Compound  Space group  Method  Unit-cell volume (Z = 1) [Å³]
Co3MgO4  P3m1  rigid-ion Morse (force field)  96.00